- Cu2InSc2 (P4/mbm): LAK near-Fermi-level density of states (DOS, window half-width ≈ 0.2 eV) 0.626 states/eV per atom
- AmO6PtSr2 (P21/c): DFT (r2SCAN) theoretical VBM–CBM gap 0.52 eV
- LaPt2Ge2 (I4/mmm): AM05 near-Fermi-level density of states (DOS, window half-width ≈ 0.4 eV) 0.640 states/eV per atom
- Co9Fe5NiSi5 (010) (Pmn21): DFT (r2SCAN) (remark: on (010), O next to Co and Fe, H to Co, Fe and Ni) final-state energy for H2O dissociation onto adjacent sites (r2SCAN) -0.74 eV
- Sr4Zn (I4/mmm), (100) in-plane biaxial strain of +1.2%: DFT-PBEsol near-Fermi-level density of states (DOS, window half-width ≈ 0.2 eV) 0.971 states/eV per atom, E(ε) − E(0) 1.661 meV/atom, average in-plane stress (σ_xx + σ_yy)/2 (tensile > 0) 0.511 GPa
- Cu8NiZn3 (Pm): DFT (r2SCAN) rigidity modulus 52.9 GPa, tensile modulus 142 GPa, Poisson's ratio (μ) 0.34, density 8.93 g/cm3, inverse volume compressibility 151 GPa, universal elastic anisotropy (A_U) 2.1
- ordered CdSe0.25Te0.75 (P3m1): DD-r2SCANH theoretical lowest direct band-gap energy E_dir 1.507 eV
- beta-AgVO3 (Cm), Fe on V's site, site 2a at 0.42 0 0.64: r2SCAN with HSE06 band edges (remark: further charges may be stable) acceptor ionization energy (0/-) 1.41 eV, (0/-) acceptor level below the conduction band 1.45 eV, (-/2-) double acceptor level above the valence band 1.92 eV
- RbHoO2 (10-14)/potassium oxide (111) heterojunction, fit 2: r2SCAN+rVV10 with HSE06 band edges (remark: 4f levels left out) ΔE_v (RbHoO2 relative to K2O) -1.48 eV, ΔE_c (RbHoO2 relative to K2O) 0.365 eV
- Pd2Bi (P-62m), (10-10) surface, 20.0 Å film: BEEF-vdW (remark: doubtful: it includes the strain energy of another functional's geometry) γ_surf 0.79 J m⁻²
- In28.6Hf9.5O61.9 glass: r2SCAN with HSE06's shift (remark: a learned potential made the glass) refractive index n at λ = 633 nm 2.097
- O6TaV2 (001) (P42/mnm), terminated by VO2 over TaO2: DFT (r2SCAN) half the trace of the surface stress tensor (tensile positive) 0.1 N/m
- C13H8Br2INO (P-1): r2SCAN+rVV10 electron band mass 7.70 m_e
- AgCs2I6Nd (P-3m1): r2SCAN+rVV10 shifted to the HSE06 gap static index of refraction (electronic only) 2.03, high-frequency dielectric constant 4.10, n at 589 nm 2.11, zero-frequency electronic birefringence Δn(0) 0.008, optical anisotropy Δn (589 nm) 0.021, Abbe number V_d 15
- InLa4Zn2 (R-3m): DFT (r2SCAN) lanthanum 5d density of states at the Fermi energy per eV per lanthanum atom 1.16, lanthanum 4f density of states at the Fermi energy per eV per lanthanum atom 0.098, zinc 3d density of states at the Fermi energy per eV per zinc atom 0.015, indium 5s density of states at the Fermi energy per eV per indium atom 0.038, indium 5p density of states at the Fermi energy per eV per indium atom 0.20
- PdPt3Ru2 (P4/mmm): r2SCAN with spin–orbit coupling Pd orbital moment for magnetization along the c axis 0.028 μB, Pd orbital moment for magnetization along the a axis 0.012 μB